WC predicts that Heusler MnPd2Ge in Fm-3m has a magnetic moment of 4.06 μB per formula unit.
DFT (r2SCAN) predicts that LaCu2Pd4O8 in I4/mmm (remark: the magnetic order is undecided) has a magnetic moment of 1.00 μB per formula unit.
DFT (r2SCAN) gives CuRhF6 in P-31c a total magnetic moment of 2.0 μB/formula unit.
DFT (r2SCAN) gives CaCr2Te4 in Fd-3m a total spin moment of 6.00 μB per formula unit.